Simulation summary

We ran HSE06 on the Fe-Pt-Co-Ni compound FePtCoNi₅ [P4/mmm, no. 123] and found that its volume of the unit cell is 94.74 Å³ and its number of atoms in the cell is 8. We ran r2SCAN on NbOCl₃ [Ama2, no. 40] and found that its volume of the unit cell (20 atoms) is 569.0 Å³. We ran vdW-DF-cx on Mo2SeS3 [P3m1] and found that its volume of the unit cell is 109.1 Å³ and its number of atoms in the cell is 6. When Ti₁₆C₈BiAs₇ [P6̄m2, no. 187] is calculated with r2SCAN, the volume of the unit cell is 433.6 Å³, the number of formula units Z is 1 and the volume per atom is 13.55 Å³. When AgHg₂AlSe₄ (silver mercury aluminum selenide) [I4̄2m, no. 121] is calculated with PBEsol, the volume of the unit cell (Z = 2) is 423.4 Å³ and the volume per atom is 26.47 Å³. We ran r2SCAN+U+rVV10 on SnVF₄ (tin vanadium fluoride) [P6₃/mmc, no. 194] and found that its volume of the unit cell (Z = 2) is 159.5 Å³. When the Ag-Cu compound AgCu₅ [P4/mmm, no. 123] is calculated with PET-MAD-S 1.6 (machine-learned potential), the volume of the unit cell (6 atoms) is 74.86 Å³. We ran r2SCAN+rVV10 on C₁₀H₂₃NOZn [P1̄, no. 2] and found that its volume of the unit cell is 570.2 Å³, its number of atoms in the cell is 72 and its volume per atom is 7.920 Å³.